With Tersoff (force field), we obtain for 15R-SiC in R3m (+1.6% biaxial strain in the (11-20) plane, other dimensions held) a min. optical phonon freq. at Γ (imag. as negative) of 191.7 cm-1.
With GGA-PBEsol, we obtain for NaAlAsH in P63mc (-2% uniaxial strain along [11-20]) a min. optical phonon freq. at Γ (imag. as negative) of 57.77 cm-1, an ε∞ (isotropic average) of 6.641 and an orientationally averaged refractive index in the long-wavelength limit of 2.577.